First-principles data

RuNiLaBaO$_6$ in I-4, No. 82 was studied in r2SCAN+U, where its conduction-band effective mass equals 6.80 m₀. Within DFT (PBEsol), Pb4S3Se in Pmmn is found to have a conduction-band effective mass of 0.38 m₀. A 2D sheet of Ga$_2$InTeSe$_2$ (+3% in-plane uniaxial strain perpendicular to the shortest lattice vector, other dimensions fixed) was studied in DFT-LDA, where its conduction-band effective mass equals 0.15 m₀. Within r2SCAN+rVV10, C19H11BrN2O3 in P-1 is found to have a conduction-band effective mass of 11.00 m₀.